{"formula": "Rb4PtAs2", "sg": "R-3m, No. 166", "xc": "PET-OMat-S (machine-learned potential)", "cell volume (hexagonal axes) [Å³]": 867.2, "number of formula units Z": 3}
{"formula": "La2GdSbO7", "sg": "Imma, No. 74", "xc": "r²SCAN", "cell volume [Å³]": 653.0, "number of atoms in the cell": 44, "volume per atom [Å³]": 14.84}
{"formula": "CaMg2Pt", "sg": "Pnma, No. 62", "xc": "r²SCAN", "cell volume [Å³]": 356.2, "number of formula units Z": 4}
{"formula": "Al3SbSe4", "sg": "C2/m, No. 12", "xc": "r2SCAN+rVV10", "cell volume [Å³]": 871.7, "number of formula units Z": 4}
{"formula": "ScZr2Bi", "sg": "Cmcm, No. 63", "xc": "r²SCAN", "cell volume (16 atoms) [Å³]": 390.4, "volume per atom [Å³]": 24.40}
{"formula": "Rb2AgF5", "sg": "P4/mmm", "xc": "r²SCAN", "cell volume (8 atoms) [Å³]": 159.6}
{"formula": "YZrInGa", "sg": "F-43m", "xc": "r2SCAN+D3(BJ)", "cell volume (Z = 4) [Å³]": 354.1}
{"formula": "Ca2Ir4ZnGe3", "sg": "P-4m2", "xc": "r²SCAN", "cell volume [Å³]": 178.4, "number of formula units Z": 1}
{"formula": "DyFe3BC2", "sg": "P63mc, No. 186", "xc": "PBE", "cell volume (14 atoms) [Å³]": 157.9}
{"formula": "Ga2TeSe", "sg": "R3m", "xc": "r2SCAN+D3(BJ)", "cell volume (hexagonal axes) [Å³]": 329.2, "number of atoms in the cell": 12, "volume per atom [Å³]": 27.43}
{"formula": "Gd5YAg4Al2", "sg": "I4/mmm, No. 139", "xc": "PBEsol", "cell volume (24 atoms) [Å³]": 559.3, "volume per atom [Å³]": 23.30}
{"formula": "zirconia", "sg": "C2/m, No. 12", "xc": "rigid-ion Morse (force field)", "cell volume [Å³]": 361.5, "number of atoms in the cell": 24}
{"formula": "KCN", "sg": "Pmmn", "xc": "revTPSS", "cell volume [Å³]": 140.6, "number of formula units Z": 2}
{"formula": "MgHfRhGa", "sg": "F-43m, No. 216", "xc": "r²SCAN", "cell volume [Å³]": 267.4, "number of atoms in the cell": 16}
{"formula": "LiLaSn2", "sg": "Cmcm, No. 63", "xc": "SevenNet-l3i5 (machine-learned potential)", "cell volume (Z = 4) [Å³]": 408.9}
{"formula": "ZnMnS2", "sg": "I-42d, No. 122", "xc": "PBE", "cell volume (16 atoms) [Å³]": 327.8}
{"formula": "KInSe2", "sg": "I-42d, No. 122", "xc": "r2SCAN+rVV10", "cell volume [Å³]": 504.3, "number of formula units Z": 4}
{"formula": "ZnZrTa", "sg": "Cmme, No. 67", "xc": "PET-OMAD-S (machine-learned potential)", "cell volume (Z = 4) [Å³]": 212.6, "volume per atom [Å³]": 17.72}
{"formula": "KSnO2F", "sg": "P4/mmm, No. 123", "xc": "r²SCAN", "cell volume (5 atoms) [Å³]": 68.80}
{"formula": "La2OSe2", "sg": "Ibam, No. 72", "xc": "TM", "cell volume (Z = 4) [Å³]": 479.9}
{"formula": "V3Mo3RhGa", "sg": "R3, No. 146", "xc": "PBEsol", "cell volume (hexagonal axes, Z = 3) [Å³]": 338.2}
{"formula": "ScAgAu3", "sg": "Cm, No. 8", "xc": "r²SCAN", "cell volume [Å³]": 177.1, "number of formula units Z": 2, "volume per atom [Å³]": 17.71}
{"formula": "HfSiCN", "sg": "R3m, No. 160", "xc": "PBEsol", "cell volume (hexagonal axes) [Å³]": 119.0, "number of atoms in the cell": 12}
{"formula": "ScNbC2", "sg": "P4/mmm", "xc": "PBE", "cell volume [Å³]": 46.52, "number of formula units Z": 1, "volume per atom [Å³]": 11.63}